## Ni2Ta4S7O5 (space group Amm2)
r²SCAN results
unit cell volume (36 atoms): 669.6 Å³

## Zr2Ru3Al (space group P4/mmm)
r²SCAN results
unit cell volume (Z = 1): 96.06 Å³

## ZrSnGeSiO<sub>8</sub> (space group P-1)
GGA-PBEsol results
unit-cell volume (Z = 1): 124.7 Å³
volume per atom: 10.39 Å³

## NbSSe (space group P-3m1)
PBE+D3(BJ) results
volume of the conventional unit cell: 119.8 Å³
number of atoms in the cell: 6

## Pt2CuAl (space group P4/mmm)
HSE06 results
unit cell volume: 55.06 Å³
number of atoms in the cell: 4

## Sr(OCN)<sub>2</sub> (space group Fdd2)
GGA-PBE results
unit cell volume (Z = 8): 861.3 Å³

## Ti<sub>2</sub>VCN<sub>2</sub> (space group I4/mmm)
PET-OMAD-S (machine-learned potential) results
volume of the conventional unit cell (12 atoms): 109.9 Å³
volume per atom: 9.159 Å³

## MgCo<sub>2</sub>AsP (space group Fmm2)
GGA-PBEsol results
conventional cell volume (Z = 4): 270.7 Å³

## NbVB<sub>4</sub> (space group Immm)
GGA-PBEsol results
unit cell volume (12 atoms): 101.6 Å³

## Mn<sub>3</sub>Pd<sub>2</sub>PtNi<sub>6</sub> (space group C2/m)
SevenNet-0 (machine-learned potential) results
unit cell volume (Z = 2): 301.1 Å³

## Ti<sub>3</sub>Ge (space group Pm-3n)
LDA results
unit cell volume: 120.1 Å³
number of atoms in the cell: 8
volume per atom: 15.02 Å³

## Ni<sub>3</sub>In<sub>2</sub>Bi<sub>5</sub> (space group C2/m)
r²SCAN results
unit cell volume: 1965 Å³
number of atoms in the cell: 80